With r2SCAN fit to orders, Monte Carlo, we obtain for orthorhombic rubidium potassium iron oxide (RbKFe2O4) (No. 20) (transition: Curie) a Curie temperature from exchange parameters fitted to energies of magnetic configurations of 1148 K.